Computed values

PBEsol predicts that Hg$_3$Te$_2$S (C2) has an average volume per atom of 28.0 Å^3/atom.

r²SCAN+rVV10 gives VTe$_3$ (P2$_1$/m) an average volume per atom of 27.9 Å^3/atom.

r2SCAN gives TiLu$_2$O$_5$ (C2/c) an average volume per atom of 12.5 Å^3/atom.

r²SCAN+rVV10 predicts that SnPbRbCs (C2/c) has an average volume per atom of 45.9 Å^3/atom.